First-principles data

[PBEsol] trigonal magnesium cadmium mercury telluride MgCd2HgTe4 in P3m1, 40% unlike-species pairs, P3m1 ordering (remark: doubtful: two programs disagree under PBEsol): calculated band gap = 0.4 eV
[DD-RSH-CAM] orthorhombic BeZn3Se2S2 in Cmm2: calculated band gap = 3.7 eV